Computed values

crystal; space group; functional; result
Co2Cu2MnPt; P4/mmm, tetragonal; MACE-MPA-0 (machine-learned potential); "unit cell volume 76.54 Å³; number of formula units Z 1"
Ge4Ir2Th3; C2/m, monoclinic; r2SCAN; "unit cell volume 393.3 Å³; number of formula units Z 2"
Ag5Ca5LiSn; Imm2, orthorhombic; MACE-MPA-0 (machine-learned potential); "unit cell volume 595.9 Å³; number of formula units Z 2"
N6Nb5Ta; P-6m2, hexagonal; MACE-MPA-0 (machine-learned potential); "unit cell volume 130.3 Å³; number of formula units Z 1"
Ba2AsTaO6; Pmm2; MACE-MPA-0 (machine-learned potential); "unit cell volume 151.9 Å³; number of formula units Z 1; volume per atom 15.19 Å³"
BiO2PPd2Sc2; P4mm, tetragonal; r2SCAN; unit cell volume (Z = 1) 135.9 Å³
Ba2BeNpS5; Cmc21, orthorhombic; r²SCAN+rVV10; "unit cell volume 912.6 Å³; number of formula units Z 4"
BaPbS6Ta2; P4/mmm, tetragonal; vdW-DF3-opt1; "unit cell volume 222.5 Å³; number of atoms in the cell 10; volume per atom 22.25 Å³"
BiCa4Cd3; P4/mmm, tetragonal; PBE; "unit cell volume (Z = 1) 234.0 Å³; volume per atom 29.25 Å³"
AgCdKS2; P2/c, monoclinic; PBEsol; "unit cell volume 255.1 Å³; number of formula units Z 2"
BaO6PbTi2; Amm2, orthorhombic; PET-OMat-S+D3(BJ) (machine-learned potential); "unit cell volume 257.5 Å³; number of formula units Z 2; volume per atom 12.87 Å³"
PbSbNO2; P4/mmm; PBEsol; unit cell volume (Z = 1) 66.68 Å³